1. orthorhombic BaSi$_4$O$_9$ (#40): r²SCAN volume of the unit cell 831.6 Å³, number of formula units Z 4
2. hexagonal Hf$_2$TaB$_6$ (#191): SCAN unit cell volume 85.43 Å³, number of atoms in the cell 9
3. trigonal BaLuPd$_2$P$_2$ (#164): LDA conventional cell volume (Z = 1) 119.7 Å³
4. trigonal PbGe$_5$C$_2$ (#156): GFN1-xTB (tight binding) unit-cell volume (Z = 1) 151.3 Å³